With r2SCAN+U, with faces that a learned potential relaxed and DFT didn't, we obtain for MoO(PO4) (space group Cc, #9) a formation energy of a 5 nm particle, from slabs that a learned potential relaxed and DFT didn't of -2.124 eV per atom.